Calculated properties

| Formula | Space group | Functional | Result |
|---|---|---|---|
| Cs2SiS3 | C2/m | HSE06 | cell volume V (24 atoms) 824.9 Å³ |
| MgCuCsTe3 | Cmcm, No. 63 | optB86b-vdW | cell volume V 720.2 Å³; number of formula units Z 4 |